DFT results

When Sr$_{3}$Pt$_{2}$Ga$_{4}$ (C2/m, no. 12) is calculated with r2SCAN meta-GGA, the N(E$_{F}$) including spin-orbit coupling is 0.53 per eV per atom. When the dilute limit of Cu doping in TiMoC$_{2}$ (P6$_{3}$/mmc, no. 194) is calculated with r2SCAN meta-GGA, the solution enthalpy ΔH$_{sol}$ of copper is 3.61 eV, the E$_{sol}$(Cu) at the solubility limit is 3.61 eV, the Cu-induced volume change per dopant atom is 8.7 Å^3 and the ΔH$_{sol}$(saturation) − ΔH$_{sol}$(elemental reference) is 0.00 eV. When SrCuSn2 (Cmcm) is calculated with r2SCAN meta-GGA, the highest phonon frequency ω$_{max}$ is 203 cm^-1, the mean phonon frequency is 110 cm^-1, the Debye characteristic temperature from the first moment of the phonon spectrum is 211 K, the widest gap in the phonon density of states is 6 cm^-1, the energy of zero-point lattice vibrations is 20.5 meV/atom and the heat capacity per unit mass at constant volume and 298 K is 0.250 J g⁻¹ K⁻¹. When n-type carriers in MgZnSe$_{2}$ (P3m1, no. 156) is calculated with r²SCAN+SOC, the S (600 K, doping 1e+18 cm⁻³) is -336 uV/K, the S (600 K, doping 1e+19 cm⁻³) is -156 uV/K and the S (600 K, doping 1e+20 cm⁻³) is -71 uV/K.